r2SCAN run on orthorhombic SrCu3Al5 in Cmcm, no. 63 finished: EFG Vzz (Sr) = 0.78 ×10²¹ V/m², EFG asymmetry (Sr) = 0.25, size of the Sr NMR quadrupolar coupling CQ = 5.77 MHz, highest pure quadrupole resonance frequency of strontium = 0.957 MHz
r2SCAN+rVV10 run on C10H16ClN3O3 in P-1 finished: EFG Vzz (Cl) = -3.02 ×10²¹ V/m², EFG asymmetry (Cl) = 0.93, size of the Cl NMR quadrupolar coupling CQ = 5.96 MHz, highest pure quadrupole resonance frequency of chlorine = 3.38 MHz